When La4AsP3 in Cmmm is calculated with r2SCAN+rVV10, the volume of the conventional unit cell is 449.8 Å³, the number of formula units Z is 2 and the volume per atom is 28.11 Å³.
When B2 HfPt is calculated with RPBE, the cell volume V (2 atoms) is 37.77 Å³.